Calculations on HHgOF (Pmn21) with HSE06 hybrid DFT yield a unit cell volume (8 atoms) of 100.7 Å³ and a volume per atom of 12.58 Å³. With MACE-MPA-0+D3(BJ) (machine-learned potential), we obtain for AsO6PSc2 (R3m) a conventional cell volume (hexagonal axes) of 440.7 Å³, a number of formula units Z of 3 and a volume per atom of 14.69 Å³. With DFT (PBEsol), we obtain for CuGeInO4 (I-4) a cell volume of 203.3 Å³ and a number of atoms in the cell of 14. With r2SCAN meta-GGA, we obtain for NbO6Sr2Zr (C2/m) a unit-cell volume of 270.4 Å³ and a number of formula units Z of 2. Calculations on C11H11F2NO3 (P2_1) with r2SCAN+rVV10 yield a unit cell volume (Z = 2) of 522.5 Å³. With DFT (PBE), we obtain for AgTi2 (I4/mmm) a cell volume (Z = 2) of 103.9 Å³. With DFT (PBE), we obtain for Au2AgSn2 (P3m1) a conventional cell volume of 116.3 Å³, a number of formula units Z of 1 and a volume per atom of 23.26 Å³. Calculations on AlInN4Sc2 (Pm) with DFT (PBEsol) yield a cell volume V of 106.9 Å³, a number of atoms in the cell of 8 and a volume per atom of 13.36 Å³. With DFT (PBEsol), we obtain for B4Mn2Ti (Immm) a cell volume of 115.9 Å³, a number of formula units Z of 2 and a volume per atom of 8.279 Å³. Calculations on AgGaNi2 (P4/mmm) with DFT (PBEsol) yield a volume of the unit cell (4 atoms) of 50.53 Å³. With r2SCAN meta-GGA, we obtain for Na2HfTe3 (C2/m) a unit cell volume (Z = 4) of 717.1 Å³. Calculations on AlK2Te4Tl (I-42m) with DFT-LDA yield a volume of the unit cell of 501.0 Å³ and a number of formula units Z of 2. With r2SCAN+U, we obtain for FeMnNb4O12 (P2_1) a cell volume of 420.5 Å³ and a number of formula units Z of 2. With DFT (PBEsol), we obtain for TiMoMn4 (F-43m) a unit cell volume (24 atoms) of 289.2 Å³ and a volume per atom of 12.05 Å³. Calculations on Ni6AuZnN2 (Fm-3m) with r2SCAN meta-GGA yield a unit cell volume of 426.8 Å³ and a number of formula units Z of 4. Calculations on germanium-I with GFN1-xTB (tight binding) yield a volume of the unit cell of 195.1 Å³ and a number of atoms in the cell of 8. With MACE-MPA-0 (machine-learned potential), we obtain for TiVCo2Si2 (P21/m) a unit cell volume of 151.4 Å³ and a number of atoms in the cell of 12. With r2SCANh, we obtain for Cu16Ge8S32SnZn7 (P-4) a unit cell volume of 1209 Å³ and a number of atoms in the cell of 64. With SCAN, we obtain for Ga2NbTi (Pmmm) a unit-cell volume (4 atoms) of 63.19 Å³. Calculations on Pb3ZnSeTe3 (Amm2) with HSE06 hybrid DFT yield a volume of the unit cell of 528.5 Å³, a number of atoms in the cell of 16 and a volume per atom of 33.03 Å³. Calculations on Y3Fe2Co6Ni (R-3m) with r2SCAN meta-GGA yield a volume of the unit cell (hexagonal axes) of 534.6 Å³ and a number of formula units Z of 3. Calculations on Ir3Mg2Sb (P-3m1) with HISS+SOC yield a unit cell volume (Z = 1) of 90.06 Å³. With MACE-MPA-0 (machine-learned potential), we obtain for Bi2Cl2O4PbSn (Amm2) a conventional cell volume of 399.3 Å³ and a number of formula units Z of 2. With SevenNet-0 (machine-learned potential), we obtain for Cu3NbO8Ta (P1) (remark: not the ground state) a conventional cell volume of 158.5 Å³ and a number of formula units Z of 1.